## IrSrAs₂ [R3̄m, #166]
r2SCAN meta-GGA results
mean imaginary dielectric constant ε₂ due to interband transitions at wavelengths of 800 to 2500 nm: 16

## Sc₃LaSe₆ [P2₁/m, #11], neutral Se monovacancy, Se-rich
r2SCAN meta-GGA results
ΔE_f: 2.4 eV